Computed values

| crystal | symmetry | system | method | remark | highest Γ-point phonon frequency [cm⁻¹] |
|---|---|---|---|---|---|
| In<sub>2</sub>BNP<sub>2</sub> | Cm | - | HSE06 | without LO-TO splitting | 943 |
| YPdIn | P-62m | - | r2SCAN | without LO-TO splitting | 169 |
| Ti<sub>2</sub>VO<sub>5</sub> | C2/c | - | r²SCAN+U | without LO-TO splitting | 722 |
| K<sub>2</sub>NaCaF<sub>6</sub> | Fm-3m | under 6 GPa | optB88-vdW | without LO-TO splitting | 535 |
| Mg<sub>2</sub>ZnRuO<sub>6</sub> | R3 | - | r2SCAN | without LO-TO splitting | 707 |
| Y2AlSi2 | Immm | +1% biaxial strain in the (001) plane, other dimensions held | PBEsol | without LO-TO splitting | 360 |
| In<sub>2</sub>Sb | P6<sub>3</sub>/mmc | - | PBEsol | without LO-TO splitting | 118 |
| RbPtO<sub>6</sub>I | P312 | - | PBEsol | without LO-TO splitting | 644 |